Computed values

crystal & symmetry & case & functional & result \\
\hline
copper aluminum silicide Cu3Al4Si4 & Ibam & start: r²SCAN & G0W0@r²SCAN & G0W0 quasiparticle lifetime of electrons 2 eV above the Fermi level 12.3 fs; electron inelastic mean free path λ at 2 eV in the G0W0 approximation 7.7 nm; quasihole lifetime at 2 eV from one-shot GW 11.9 fs; inelastic scattering length of holes at 2 eV in the G0W0 approximation 6.4 nm; electron inelastic mean free path λ at 5 eV in the G0W0 approximation 1.8 nm \\
La3Bi2Se & P-3m1 & - & G0W0@r²SCAN & G0W0 quasiparticle lifetime of electrons 2 eV above the Fermi level 5.6 fs; electron inelastic mean free path λ at 2 eV in the G0W0 approximation 0.3 nm; electron inelastic mean free path λ at 5 eV in the G0W0 approximation 0.6 nm; quasihole lifetime at 2 eV from one-shot GW 9.0 fs; inelastic scattering length of holes at 2 eV in the G0W0 approximation 1.84 nm \\
Bi2Ge2Y5 & Cmce & - & G0W0@r²SCAN & G0W0 quasiparticle lifetime of electrons 2 eV above the Fermi level 4.4 fs; electron inelastic mean free path λ at 2 eV in the G0W0 approximation 1.25 nm; electron inelastic mean free path λ at 5 eV in the G0W0 approximation 0.3 nm; quasihole lifetime at 2 eV from one-shot GW 7.9 fs; inelastic scattering length of holes at 2 eV in the G0W0 approximation 1.3 nm \\
Na4As3 & Cmcm & - & G0W0@r²SCAN & G0W0 quasiparticle lifetime of electrons 2 eV above the Fermi level 6.2 fs; electron inelastic mean free path λ at 2 eV in the G0W0 approximation 2.3 nm; electron inelastic mean free path λ at 5 eV in the G0W0 approximation 0.83 nm; quasihole lifetime at 2 eV from one-shot GW 1.3 fs; inelastic scattering length of holes at 2 eV in the G0W0 approximation 0.4 nm \\
Pd4Cu5Sb & P-1 & - & G0W0@r²SCAN & G0W0 quasiparticle lifetime of electrons 2 eV above the Fermi level 12.0 fs; electron inelastic mean free path λ at 2 eV in the G0W0 approximation 11.1 nm; electron inelastic mean free path λ at 5 eV in the G0W0 approximation 2.2 nm; quasihole lifetime at 2 eV from one-shot GW 8.6 fs; inelastic scattering length of holes at 2 eV in the G0W0 approximation 0.9 nm \\
BaCo2N2 & I4/mcm & - & G0W0@r²SCAN & G0W0 quasiparticle lifetime of electrons 2 eV above the Fermi level 5.6 fs; electron inelastic mean free path λ at 2 eV in the G0W0 approximation 1.9 nm; electron inelastic mean free path λ at 5 eV in the G0W0 approximation 0.9 nm; quasihole lifetime at 2 eV from one-shot GW 4.5 fs; inelastic scattering length of holes at 2 eV in the G0W0 approximation 0.6 nm \\
niobium carbide Nb3C2 & P-3m1 & - & G0W0@r²SCAN & G0W0 quasiparticle lifetime of electrons 2 eV above the Fermi level 8.6 fs; electron inelastic mean free path λ at 2 eV in the G0W0 approximation 4.2 nm; electron inelastic mean free path λ at 5 eV in the G0W0 approximation 0.8 nm; quasihole lifetime at 2 eV from one-shot GW 4.2 fs; inelastic scattering length of holes at 2 eV in the G0W0 approximation 1.15 nm \\
Mg2Ir intermetallic & I4/mmm & start: r²SCAN & G0W0@r²SCAN & G0W0 quasiparticle lifetime of electrons 2 eV above the Fermi level 6.5 fs; electron inelastic mean free path λ at 2 eV in the G0W0 approximation 5.6 nm; quasihole lifetime at 2 eV from one-shot GW 5.4 fs; inelastic scattering length of holes at 2 eV in the G0W0 approximation 1.4 nm; electron inelastic mean free path λ at 5 eV in the G0W0 approximation 1.9 nm \\
cubic CuS4Ti2 & - & - & G0W0@r²SCAN & G0W0 quasiparticle lifetime of electrons 2 eV above the Fermi level 2.0 fs; electron inelastic mean free path λ at 2 eV in the G0W0 approximation 0.4 nm; electron inelastic mean free path λ at 5 eV in the G0W0 approximation 1.45 nm; quasihole lifetime at 2 eV from one-shot GW 7.0 fs; inelastic scattering length of holes at 2 eV in the G0W0 approximation 1.1 nm \\
Au5ZnIn & Cmcm & - & G0W0@r²SCAN & G0W0 quasiparticle lifetime of electrons 2 eV above the Fermi level 16.9 fs; electron inelastic mean free path λ at 2 eV in the G0W0 approximation 15.1 nm; electron inelastic mean free path λ at 5 eV in the G0W0 approximation 3.49 nm; quasihole lifetime at 2 eV from one-shot GW 17.1 fs; inelastic scattering length of holes at 2 eV in the G0W0 approximation 11.4 nm \\
perovskite O3SrV & - & - & G0W0@r²SCAN & G0W0 quasiparticle lifetime of electrons 2 eV above the Fermi level 1.1 fs; electron inelastic mean free path λ at 2 eV in the G0W0 approximation 0.3 nm; electron inelastic mean free path λ at 5 eV in the G0W0 approximation 0.3 nm \\